| Formula | Symmetry | Method | Result |
|---|---|---|---|
| WMoN2 | P3m1 | PET-OMat-S (machine-learned potential) | volume of the unit cell 162.9 Å³; number of formula units Z 4; volume per atom 10.18 Å³ |
| GdMnRuSn2 | I-4m2 | PBEsol | volume of the unit cell 205.4 Å³; number of formula units Z 2 |
| cubic inverse perovskite Ca3SiO | - | PBEsol | volume of the unit cell 101.4 Å³; number of atoms in the cell 5 |
| YNi2As3 | I4/mmm | r2SCAN | volume of the unit cell 437.8 Å³; number of formula units Z 4; volume per atom 18.24 Å³ |
| GeSi3O8 | P2/m | PBEsol | volume of the unit cell (12 atoms) 98.91 Å³ |
| Mn5TiO12 | C2/m | r2SCAN+U+rVV10 | volume of the unit cell (Z = 2) 381.6 Å³; volume per atom 10.60 Å³ |
| TiRuGa | P-62m | r2SCAN | volume of the unit cell (Z = 3) 132.0 Å³ |
| Ti4NbN5 | I4/m | PBE | volume of the unit cell 197.0 Å³; number of formula units Z 2; volume per atom 9.850 Å³ |
| Hf2ZrTiO8 | C2/m | PBE | volume of the unit cell 294.4 Å³; number of formula units Z 2 |
| K4Np3VS8 | R-3m | r2SCAN+rVV10 | volume of the unit cell (hexagonal axes) 1212 Å³; number of atoms in the cell 48 |
| TaGeSi | I4mm | HISS | volume of the unit cell (Z = 2) 90.32 Å³ |
| ZrTi2Pt2NiGe3 | Imm2 | HSE06 | volume of the unit cell 309.0 Å³; number of formula units Z 2; volume per atom 17.17 Å³ |
| SmNiSi | I4_1md | HISS | volume of the unit cell (12 atoms) 224.6 Å³ |
| Cd2Zn3Se3TeS | Cm | r2SCAN | volume of the unit cell 506.7 Å³; number of formula units Z 2 |
| Ce3FeIn | Pm-3m | PET-OMat-S (machine-learned potential) | volume of the unit cell 131.7 Å³; number of formula units Z 1 |
| ScIn3N4 | Cm | r2SCAN | volume of the unit cell (32 atoms) 491.1 Å³ |